Calculations on AlGa6N3As4 [Imm2, No. 44] with PET-OMAD-S (machine-learned potential) yield a unit cell volume of 480.6 Å³ and a number of formula units Z of 2. Calculations on PbGaNiY5 [Fmmm, No. 69] with r2SCAN yield a unit cell volume (Z = 8) of 1672 Å³ and a volume per atom of 26.12 Å³.